DFT results

compound; space group; case; theory; remark; result
LiMn2(PO4)2·2H2O; #1; -; r2SCAN+U; -; "average Bader volume per Li atom 3.2 Å^3; average Bader volume per Mn atom 9.2 Å^3; average Bader volume per H atom 1.6 Å^3; average Bader volume per P atom 2.8 Å^3; average Bader volume per O atom 15.5 Å^3"
In in place of Si at the interface of Y3Si5(0001) on Si(111); -; 1.3×10¹⁴ per cm²; DFT (r2SCAN); "a nearly equal site gives another shift; an idealized interface; this method failed its lab check"; Schottky barrier height change for electrons relative to the clean interface 0.20 eV
ordered Mg0.5Zn0.5Se; #31; -; DFT (r2SCAN); -; mean atomic volume 24.4 A^3/atom
C16H14N2O3; #2; -; r2SCAN+rVV10; -; "average C Bader charge 0.30 e; average H Bader charge 0.10 e; average O Bader charge -1.21 e; average N Bader charge -1.33 e"